{"formula": "AlTi4N3(0001) on top of InP(110)", "xc": "r²SCAN+rVV10", "shortest distance across [Å]": 2.36, "interface dipole [eV]": 0.585}